Cr3Mo3Ge2 (R-3, #148), superlattice, 2/2 stacking by SevenNet-0 (machine-learned potential) => bulk modulus 202 GPa
VNi2Zn (P4/mmm, #123) by DFT (PBEsol) => bulk modulus 197 GPa
LiPbBr3 (Pm-3m, #221) by hybrid DFT (HSE06) => bulk modulus 20 GPa
Fe2Co3Al (Cmmm) by DFT (r2SCAN) => bulk modulus 205 GPa
Ba2FeGe2O7 (P-421m) by r2SCAN+U => bulk modulus 80 GPa
Y3CP (C2/m, #12) by DFT (r2SCAN) => bulk modulus 71 GPa
Ba2Zn4AlGaSn2 (Amm2) by PET-OMat-S (machine-learned potential) => bulk modulus 44 GPa
Mg3HfTi2N6 (C2/m) by DFT (PBEsol) => bulk modulus 205 GPa
SrCa3Cu (Pm-3m, #221) by DFT (PBEsol) => bulk modulus 22 GPa
BiSc6Te5 (C2/m, #12) by r2SCAN+rVV10 => bulk modulus 69 GPa
SrGeWO6 (P312) by DFT (r2SCAN) => bulk modulus 110 GPa
Li2MgThTe4 (P2/m) by PET-OMat-S (machine-learned potential) => bulk modulus 30 GPa